## Mg3CuO4 [Pm-3m]
LAK results
volume of the unit cell: 74.84 Å³
number of atoms in the cell: 8

## Co4HfZrGe4 [Cmmm]
PET-OMat-S (machine-learned potential) results
volume of the unit cell: 292.6 Å³
number of atoms in the cell: 20
volume per atom: 14.63 Å³

## KScTe4 [P4/nbm]
DFT-HSE06 results
volume of the unit cell: 387.8 Å³
number of formula units Z: 2

## C6H14N8O2 [C2/c]
r2SCAN+rVV10 results
volume of the unit cell: 1034 Å³
number of formula units Z: 4
volume per atom: 8.620 Å³

## TiNbO4 [Cmmm]
DFT-PBEsol results
volume of the unit cell (12 atoms): 132.2 Å³
volume per atom: 11.02 Å³

## ScAg2Ga [P4/mmm]
optB88-vdW results
volume of the unit cell: 75.25 Å³
number of atoms in the cell: 4

## Ni2GeSi [Pmc21]
DFT (LDA) results
volume of the unit cell: 97.94 Å³
number of formula units Z: 2

## LiAg2F6 [Pc]
DFT-r2SCAN results
volume of the unit cell: 232.7 Å³
number of formula units Z: 2

## TiPd3 [Pmmn]
EAM (force field) results
volume of the unit cell: 126.3 Å³
number of atoms in the cell: 8
volume per atom: 15.78 Å³

## Ba5Ag2F12 [C2/m]
DFT-r2SCAN results
volume of the unit cell (38 atoms): 756.2 Å³
volume per atom: 19.90 Å³

## rock salt CdS [Fm-3m]
rVV10 results
volume of the unit cell (Z = 4): 168.6 Å³
volume per atom: 21.07 Å³

## Mg2SnGeP4 [I-4]
DFT-PBEsol results
volume of the unit cell: 373.9 Å³
number of formula units Z: 2

## MgSnS2 [P4mm]
rev-vdW-DF2 results
volume of the unit cell (Z = 1): 97.68 Å³
volume per atom: 24.42 Å³

## GaSc3N4 [Pmmm]
DFT-PBE results
volume of the unit cell: 89.57 Å³
number of formula units Z: 1

## Al3In3P2N3Sb [Pmm2]
DFT-r2SCAN results
volume of the unit cell: 219.9 Å³
number of formula units Z: 1

## V4SiC3 [P63/mmc]
DFT-r2SCAN results
volume of the unit cell: 161.3 Å³
number of atoms in the cell: 16

## La2Pt6Si [P4mm]
DFT (LDA) results
volume of the unit cell: 161.4 Å³
number of atoms in the cell: 9
volume per atom: 17.93 Å³

## PbP [I4mm]
DFT-r2SCAN results
volume of the unit cell (4 atoms): 100.2 Å³

## Au3Sn6BiSb2 [C2/m]
DFT-HSE06 results
volume of the unit cell: 624.6 Å³
number of atoms in the cell: 24

## MgSnSb2 [I-42d]
DFT-PBEsol results
volume of the unit cell (16 atoms): 549.5 Å³

## Sc3InGaN5 [Imm2]
DFT-PBEsol results
volume of the unit cell: 222.4 Å³
number of atoms in the cell: 20

## CaLa2Au2 [P4/mbm]
DFT-r2SCAN results
volume of the unit cell (Z = 2): 289.8 Å³

## SeIBr [P1]
HSE06+D3(BJ) results
volume of the unit cell: 210.4 Å³
number of atoms in the cell: 6
volume per atom: 35.07 Å³

## Ta5VB4 [P-3m1]
DFT-PBE results
volume of the unit cell: 266.0 Å³
number of formula units Z: 2